Simulation summary

* La6CoPd2 [P21/c, #14]: r2SCAN magnetization M 0.12 μB per atom